DFT results

According to r2SCAN+U, at the ground state's structure, N₄O₃Si₃Y₂ (P2₁, #4) has an estimated E_C − E_5d(Ce³⁺) of 0.68 eV.

At the r2SCAN meta-GGA level, MnCo5Al4 (P4/mmm) shows a second-order elastic constant C11 of 283 GPa, a second-order elastic constant C12 of 125 GPa, a second-order elastic constant C13 of 126 GPa, a second-order elastic constant C33 of 328 GPa, a second-order elastic constant C44 of 157 GPa and a second-order elastic constant C66 of 162 GPa.

At the r2SCAN meta-GGA level, the (010) In₄Rh₂Sc₅ surface (Pbam, #55) (In termination above Sc) shows an E_vac − E_F of 3.87 eV.

At the rev-vdW-DF2 level, Sc substituting for Zr (site 1 of 3) in Zr5P2Se4 (C2/m) (1 in 15) shows a density of states within about 0.4 eV of the Fermi energy of 0.403 states/eV per atom.

According to r2SCAN meta-GGA, GaNiPt₂ (P4/mmm, #123) has a V/N of 13.8 A^3/atom.

According to r2SCAN meta-GGA, Ga₄La₂MgNi₃ (P4̄m2, #115) has a small-sphere absorption in water over the 400–700 nm range of 21 μm²/μm³ and a small-sphere absorption in water over the 700–1350 nm range of 5.7 μm²/μm³.

At the PET-OMat-S+D3(BJ) (machine-learned potential) level, K2CdSiSe4 (I-4) shows a softest optical mode frequency at q = 0 (negative if unstable) of 33.21 cm⁻¹.

At the HSE06 hybrid DFT level, the (110) B1 strontium monoxide surface (SrO termination above SrO, from the bulk band edges) shows a VBM depth below vacuum of 4.56 eV.

At the r2SCAN+U level, a chemically disordered alloy of (MnₓCa₁₋ₓ)₂SiO₄ (x = 0.25) (Pnma, #62) shows an average sphere-integrated spin moment magnitude per Mn atom of 4.27 μB.

According to r2SCAN+U+rVV10, Cl₂H₆MnN₂ (C2/m, #12) has a mean-field estimate of the ordering temperature of 16 K and a magnon bandwidth of 1.7 meV.

According to r2SCAN+U and HSE06, AlCrIn₂O₆ (R3, #146) has a second-order elastic constant C15 of -13.7 GPa.

According to r2SCAN meta-GGA, SbZr₅ (C2/m, #12) has a small-sphere absorption in water over the 400–700 nm range of 14 μm²/μm³ and a small-sphere absorption in water over the 700–1350 nm range of 4.5 μm²/μm³.

At the r2SCAN+rVV10 with HSE06 band edges level, a Pb-on-Ti antisite defect in O₈Pb₂Ti₃ (C2/m, #12) (Wyckoff position 4h (0, 0.26, 0.5), at the chemical potential limit most favourable to the defect) (remark: further charges may be stable) shows a formation energy (E_F = E_g/2) of 1.15 eV.

According to HSE06 + SOC, electrons in SrZnCl4 (I41/a) has a thermopower at 900 K for a doping level of 1e+18 cm⁻³ of -560 μV K⁻¹, a thermopower at 900 K for a doping level of 1e+19 cm⁻³ of -365 μV K⁻¹, a thermopower at 900 K for a doping level of 1e+20 cm⁻³ of -201 μV K⁻¹ and a thermopower at 900 K for a doping level of 1e+21 cm⁻³ of -102 μV K⁻¹.

According to Boltzmann equation in PET-MAD, on a structure that the potential relaxed and DFT didn't, Tl2BaTe2 (R-3m) (temperature: 300) has a mean lattice thermal conductivity κ_L at 300 K (BTE, machine learning potential) of 0.62 W/m·K, a BTE-calculated κ_latt in the direction of easiest heat flow at 300 K (ML interatomic potential) of 0.67 W/m·K, a Boltzmann-transport lattice thermal conductivity κ_l along the poorest-conducting direction at 300 K from a machine-learned force field of 0.53 W/m·K, a ratio of largest to smallest principal lattice thermal conductivity at 300 K from the phonon Boltzmann equation with a machine-learnt potential of 1.27, a directionally averaged lattice thermal conductivity κ_L of the isotopically pure crystal at 300 K from the phonon BTE with an ML potential of 0.62 W/m·K and an average fractional linewidth Γ/ω at T = 300 K from the phonon BTE with an ML potential of 4.60 %.

According to r2SCAN meta-GGA, PtRuScZn (Pmmm, #47) has an EFG V_zz (Sc) of 0.80 ×10²¹ V/m², a η_Q(Sc) of 0.78, an unsigned quadrupole coupling constant (QCC) of Sc of 4.26 MHz, a Sc NQR frequency ν_NQR (highest line) of 0.853 MHz and an EFG V_zz (Ru) of -6.23 ×10²¹ V/m².

According to r2SCANh, PbCu2SiSe4 (P3121) has an E_form of -0.46 eV/atom.

According to r2SCAN+rVV10, SnTeS (P21/c) has an E_b (hydrogenic donor) of 78.1 meV, an a_B* of a hydrogen-like donor of 9.0 Å and an effective static dielectric constant seen by a point charge of 10.2.

At the r2SCAN meta-GGA level, LaVOS2 (C2/m) shows an E_hull of 3 meV per atom, an energy of cohesion of 5.84 eV/atom and a crystal density of 5.09 g/cm3.

At the r2SCAN meta-GGA level, As₂HLiSr₃ (Pnma, #62) shows an electronic part of the relative permittivity (ε_el) of 6.82, an ionic dielectric constant of 9.05, an index of refraction of 2.61, a birefringence of 0.036, an electronic zero-frequency reflectivity R(0) of 0.199 and an electronic polarizability volume of 26.8 Å³ per formula unit.

At the DFT-LDA level, ordered RbGaSi₀.₅Ge₀.₅ (P6̄m2, #187) ((0001) in-plane biaxial strain of +2%) (remark: without LO-TO splitting) shows a highest phonon wavenumber at q = 0 (without LO–TO splitting) of 327 cm⁻¹.

According to HSE06 hybrid DFT, ordered Mg₀.₅Zn₀.₅S (Pna2₁, #33) has a computed energy gap of 3.97 eV.

According to r2SCAN meta-GGA, lanthanum(III) phosphate (LaPO₄) (P6₂22, #180) has a La phonon band center of 136 cm⁻¹, a P phonon band center of 643 cm⁻¹ and an O phonon band center of 487 cm⁻¹.

According to r2SCAN+rVV10, Ba₃Cs₂Cu₂S₁₀Sb₂ (C2/m, #12) has a bandgap pressure coefficient α_P of -26.7 meV/GPa, a computed dE_g/d ln V of 0.94 eV, a computed volume deformation potential of the minimum direct band gap of 0.99 eV and a bulk modulus of 35.1 GPa.